Computed values

ZrDy3Cs3S8 [R-3m] | r2SCAN+rVV10 shifted to the HSE06 gap (remark: 4f levels left out) | theoretical blueshift of the absorption onset from the bandgap 0.38 eV | direct absorption edge (α = 10 μm⁻¹) 3.47 eV | linear absorption coefficient (direct transitions, 589 nm) 0.00 per μm | ideal solar cell efficiency η (thickness L = 0.5 μm, direct absorption) 4.1 %
NbK3Br2Cl6 [C2/m] | r2SCAN+rVV10 shifted to the HSE06 gap | theoretical blueshift of the absorption onset from the bandgap 0.21 eV | direct absorption edge (α = 10 μm⁻¹) 3.33 eV | linear absorption coefficient (direct transitions, 589 nm) 1.2 per μm | ideal solar cell efficiency η (thickness L = 0.5 μm, direct absorption) 16.0 %
URb4Br7 [C2/m] | r2SCAN+U shifted to the HSE06 gap | theoretical blueshift of the absorption onset from the bandgap 0.01 eV | direct absorption edge (α = 10 μm⁻¹) 5.74 eV | linear absorption coefficient (direct transitions, 589 nm) 0.00 per μm | ideal solar cell efficiency η (thickness L = 0.5 μm, direct absorption) 8.6 %
K2CoCl2F4 [C2/m] | r2SCAN+U shifted to the HSE06 gap | theoretical blueshift of the absorption onset from the bandgap 0.12 eV | direct absorption edge (α = 10 μm⁻¹) 2.92 eV | linear absorption coefficient (direct transitions, 589 nm) 0.00 per μm | ideal solar cell efficiency η (thickness L = 0.5 μm, direct absorption) 7.0 %
Fe5O2F8 [P21/c] | r2SCAN+U shifted to the HSE06 gap | theoretical blueshift of the absorption onset from the bandgap 1.30 eV | direct absorption edge (α = 10 μm⁻¹) 3.19 eV | linear absorption coefficient (direct transitions, 589 nm) 0.00 per μm | ideal solar cell efficiency η (thickness L = 0.5 μm, direct absorption) 2.5 %
CoCa2PoO6 [P21/c] | r2SCAN+U shifted to the HSE06 gap | theoretical blueshift of the absorption onset from the bandgap 0.30 eV | direct absorption edge (α = 10 μm⁻¹) 2.46 eV | linear absorption coefficient (direct transitions, 589 nm) 3.3 per μm | ideal solar cell efficiency η (thickness L = 0.5 μm, direct absorption) 22.8 %
ZnSr2SbAs [Cmc21] | r2SCAN+rVV10 shifted to the HSE06 gap | theoretical blueshift of the absorption onset from the bandgap 1.13 eV | direct absorption edge (α = 10 μm⁻¹) 2.15 eV | linear absorption coefficient (direct transitions, 589 nm) 9.4 per μm | ideal solar cell efficiency η (thickness L = 0.5 μm, direct absorption) 7.5 %
Bi2TmO4Cl [P4/mmm] | r2SCAN shifted to the HSE06 gap (remark: 4f levels left out) | theoretical blueshift of the absorption onset from the bandgap 0.47 eV | direct absorption edge (α = 10 μm⁻¹) 4.62 eV | linear absorption coefficient (direct transitions, 589 nm) 0.00 per μm | ideal solar cell efficiency η (thickness L = 0.5 μm, direct absorption) 4.3 %
Ag4SiP8 [I41/a] | r2SCAN shifted to the HSE06 gap | theoretical blueshift of the absorption onset from the bandgap 0.31 eV | direct absorption edge (α = 10 μm⁻¹) 2.25 eV | linear absorption coefficient (direct transitions, 589 nm) 5.0 per μm | ideal solar cell efficiency η (thickness L = 0.5 μm, direct absorption) 19.1 %
WK2Br6 [I4/m] | r2SCAN+U+rVV10 shifted to the HSE06 gap | theoretical blueshift of the absorption onset from the bandgap 0.41 eV | direct absorption edge (α = 10 μm⁻¹) 2.06 eV | linear absorption coefficient (direct transitions, 589 nm) 14 per μm | ideal solar cell efficiency η (thickness L = 0.5 μm, direct absorption) 20.6 %
VSbO2Cl [P21/m] | r2SCAN+U shifted to the HSE06 gap | theoretical blueshift of the absorption onset from the bandgap 0.32 eV | direct absorption edge (α = 10 μm⁻¹) 3.96 eV | linear absorption coefficient (direct transitions, 589 nm) 0.00 per μm | ideal solar cell efficiency η (thickness L = 0.5 μm, direct absorption) 10.5 %
IrLa2CaO6 [P21/c] | r2SCAN shifted to the HSE06 gap | theoretical blueshift of the absorption onset from the bandgap 0.02 eV | direct absorption edge (α = 10 μm⁻¹) 1.67 eV | linear absorption coefficient (direct transitions, 589 nm) 2.7 per μm | ideal solar cell efficiency η (thickness L = 0.5 μm, direct absorption) 18.5 %